compound & space group & system & functional & result & measured \\
\hline
ordered IrSn0.75Ge0.25 & #6 & - & r²SCAN & energy above hull 45 meV/atom; cohesive energy 5.51 eV/atom; states at Fermi level 0.36 per eV per atom; unenhanced Sommerfeld coefficient 1.68 mJ/(mol K²); density 13.46 g/cm³; formation energy with spin-orbit coupling -0.214 eV/atom & - \\
pyrochlore Zr2Sm2O7 & - & - & r²SCAN & vibrational entropy (50 K) 23 J/(mol K); vibrational entropy (100 K) 70 J/(mol K); vibrational entropy (200 K) 167 J/(mol K); vibrational entropy (298 K) 248 J/(mol K); vibrational entropy (600 K) 416 J/(mol K); vibrational entropy (1000 K) 551 J/(mol K) & - \\
Rh2Ta(001) & #63 & 5.8 Å film & PBEsol+DMFT & electronic heat capacity coefficient γ 7.251 mJ/(mol K²) & - \\
Ni2HfMg & #71 & - & PBEsol+DMFT & electronic heat capacity coefficient γ 7.080 mJ/(mol K²) & - \\
Ti2TaSe6 & #12 & on the lattice of TaSn2Se6 & PBEsol+DMFT & electronic heat capacity coefficient γ 22.851 mJ/(mol K²) & - \\
WZ AlAs & - & - & PET-OMAD-S (machine-learned potential) & entropy at 298.15 K 56.90 J/(mol K) & AlAs (cubic, F-43m): standard entropy = 60.2 J/(mol K) (298 K) \\
V4Cu3Te8 & #160 & - & r²SCAN & energy above hull 49 meV/atom; cohesive energy 3.63 eV/atom; states at Fermi level 0.60 per eV per atom; unenhanced Sommerfeld coefficient 21.3 mJ/(mol K²); density 6.40 g/cm³; formation energy with spin-orbit coupling -0.387 eV/atom & - \\
PuPa2Ba3As6 & #12 & - & r2SCAN+rVV10 & energy above hull 3 meV/atom; cohesive energy 4.91 eV/atom; states at Fermi level 0.65 per eV per atom; unenhanced Sommerfeld coefficient 18.5 mJ/(mol K²); density 7.25 g/cm³; formation energy with spin-orbit coupling -1.383 eV/atom & - \\
RuCu2AgF8 & #2 & - & r²SCAN & vibrational entropy (50 K) 44 J/(mol K); vibrational entropy (100 K) 115 J/(mol K); vibrational entropy (200 K) 244 J/(mol K); vibrational entropy (298 K) 340 J/(mol K); vibrational entropy (600 K) 533 J/(mol K); vibrational entropy (1000 K) 682 J/(mol K) & - \\
ScNi5As & P4/mmm & - & r²SCAN & energy above hull 135 meV/atom; cohesive energy 4.64 eV/atom; states at Fermi level 0.25 per eV per atom; unenhanced Sommerfeld coefficient 4.13 mJ/(mol K²); density 7.71 g/cm³ & - \\
SnAuPdLa & #187 & - & r²SCAN & energy above hull 57 meV/atom; cohesive energy 4.49 eV/atom; states at Fermi level 0.51 per eV per atom; unenhanced Sommerfeld coefficient 4.80 mJ/(mol K²); density 10.06 g/cm³; formation energy with spin-orbit coupling -0.816 eV/atom & - \\
RuHfGe & #189 & - & r²SCAN & energy above hull 20 meV/atom; cohesive energy 6.31 eV/atom; states at Fermi level 0.36 per eV per atom; unenhanced Sommerfeld coefficient 2.52 mJ/(mol K²); density 12.04 g/cm³; formation energy with spin-orbit coupling -0.796 eV/atom & - \\
InAuAg & #107 & - & r²SCAN & energy above hull 63 meV/atom; cohesive energy 3.03 eV/atom; states at Fermi level 0.28 per eV per atom; unenhanced Sommerfeld coefficient 2.01 mJ/(mol K²); density 12.06 g/cm³; formation energy with spin-orbit coupling -0.129 eV/atom & - \\
PdBa4TeI2 & #10 & - & r2SCAN+rVV10 & energy above hull 38 meV/atom; cohesive energy 3.80 eV/atom; states at Fermi level 0.51 per eV per atom; unenhanced Sommerfeld coefficient 9.68 mJ/(mol K²); density 5.15 g/cm³; formation energy with spin-orbit coupling -1.450 eV/atom & - \\
Ge4SbPTe4 & #160 & temperature: 300 & self-consistent phonons (a learned potential corrected by r2SCAN+rVV10, on DFT's structure as the potential relaxed it when warm) & vibrational entropy at 300 K by SCPH in a potential corrected to r2SCAN 426 J/(mol K); temperature from which it is stable by SCPH in a potential corrected to r2SCAN 0.0 K & - \\
NaCdBi & P63mc & - & r2SCAN+rVV10 & energy above hull 0.0 meV/atom; cohesive energy 2.00 eV/atom; states at Fermi level 0.014 per eV per atom; unenhanced Sommerfeld coefficient 0.09 mJ/(mol K²); density 6.94 g/cm³; formation energy with spin-orbit coupling -0.320 eV/atom & - \\